DFT results

We ran r²SCAN on Cs2HAsO4·2H2O (space group P21/c) and found that its square root of the a-axis mean-square displacement of As at 298 K is 0.133 Å, its As rms displacement from equilibrium along b, ⟨u_b²⟩^(1/2), at 298 K is 0.132 Å, its 298 K rms displacement ⟨u_c²⟩^(1/2) of arsenic atoms is 0.141 Å, its square root of the a-axis mean-square displacement of O at 298 K is 0.172 Å, its O rms displacement from equilibrium along b, ⟨u_b²⟩^(1/2), at 298 K is 0.180 Å and its 298 K rms displacement ⟨u_c²⟩^(1/2) of oxygen atoms is 0.198 Å.

We ran r2SCAN0 on the silver magnesium oxide AgMg31O32 (space group P4/mmm) (remark: the magnetic order is undecided) and found that its largest local moment is 0.54 Bohr magnetons and its magnetisation μ0M is 0.02 T.

We ran r²SCAN on the molybdenum 3d core state in MoAl12 intermetallic (space group Im-3) (reference: molybdenum, in space group 229) and found that its XPS binding energy referenced to EF is 226.64 eV, its XPS chemical shift is -1.26 eV, its initial-state BE shift is -1.22 eV and its BE shift due to core-hole screening is -0.04 eV.

We ran r²SCAN on the palladium tin telluride PdSnTe (space group F-43m) and found that its calculated band gap Eg is 0.00 eV.

We ran r²SCAN on a dilute Cu dopant in aluminum boride AlB2 (space group P6/mmm) (remark: it replaces Al; with a chemical potential of 0.0 eV for the replaced atom) and found that its enthalpy of dissolution of the solute from its elemental form is 0.45 eV.

We ran r2SCAN+U on CsNaFe9(PO4)6F2 (space group P-1) and found that its cell volume per atom is 12.2 Å^3/atom.

When GePb5C5Sn (space group Pmm2) is calculated with PBEsol (remark: doubtful), the refractive index n (λ = 589 nm) is 3.438.

We ran r2SCAN+rVV10 on palmierite-type Ba3V2O8(01-15) with a trigonal Te(10-10) overlayer and found that its W_sep is 0.341 J/m^2, its minimum distance across the interface d_min is 2.84 Å and its interface dipole potential is 0.0285 eV.